r²SCAN+rVV10 with HSE06 band edges gives H_i in Br1 Cl1 Hg2 P1 (C2/m) a (-1/+1) thermodynamic transition level above the valence band edge of 1.75 eV and a (-1/+1) thermodynamic transition level below the conduction band edge of 0.39 eV. r²SCAN+rVV10 with HSE06 band edges predicts that Sb_Te in K1 La1 Te2 (R-3m) has an acceptor ionization energy (-1/0) of 1.01 eV and a (-1/0) thermodynamic transition level below the conduction band edge of 1.19 eV. hybrid DFT (HSE06) gives C_As in As4 Cd1 Ga4 Se1 (R3m) (Wyckoff site 3a, x = 0, y = 0, z = 0.85) an acceptor ionization energy (-1/0) of 0.04 eV and a (-1/0) thermodynamic transition level below the conduction band edge of 1.07 eV. hybrid DFT (HSE06) predicts that H_i in Ba2InNbO6 (barium indium niobate) (Fm-3m) has a (-1/+1) thermodynamic transition level above the valence band edge of 4.04 eV and a (-1/+1) thermodynamic transition level below the conduction band edge of 1.08 eV. PBE0 predicts that a nearest-neighbor Al_Zr–Ti_Hf pair in ordered Hf0.5Zr0.5O2 (Pc) (ordered mixed crystal) has an acceptor ionization energy (-1/0) of 1.35 eV, a (-2/-1) thermodynamic transition level above the valence band edge of 4.34 eV and a (-3/-2) thermodynamic transition level above the valence band edge of 5.59 eV. DD-RSH-CAM predicts that V_S in Ba1 F1 S1 (C2/m) has a (0/+1) thermodynamic transition level above the valence band edge of 0.83 eV and a donor ionization energy (0/+1) of 4.08 eV. hybrid DFT (HSE06) predicts that Al_Mg in chalcopyrite magnesium germanium phosphide (remark: further charges may be stable) has a (0/+1) thermodynamic transition level above the valence band edge of 2.06 eV and a donor ionization energy (0/+1) of 0.04 eV. r²SCAN with HSE06 band edges gives Li_Zn in As1 P3 Sn2 Zn2 (C2) an acceptor ionization energy (-1/0) of 0.02 eV and a (-1/0) thermodynamic transition level below the conduction band edge of 1.37 eV. r²SCAN+rVV10 with HSE06 band edges predicts that In_Cd in Al1 As1 Cd1 Se1 (R3m) has a (0/+1) thermodynamic transition level above the valence band edge of 1.99 eV and a donor ionization energy (0/+1) of 0.02 eV. hybrid DFT (HSE06) gives Sn_i in thoreaulite (SnTa2O6) a (+2/+4) thermodynamic transition level above the valence band edge of 1.45 eV and a (+2/+4) thermodynamic transition level below the conduction band edge of 1.58 eV. DD-RSH-CAM predicts that V_N in Be1 Li1 N1 (P2_1/c) has an acceptor ionization energy (-1/0) of 4.47 eV and a (-1/0) thermodynamic transition level below the conduction band edge of 0.49 eV. hybrid DFT (HSE06) gives N_Se in Cu2 Mg1 S3 Se1 Si1 (Cm) (remark: further charges may be stable) an acceptor ionization energy (-1/0) of 0.47 eV and a (-1/0) thermodynamic transition level below the conduction band edge of 2.22 eV.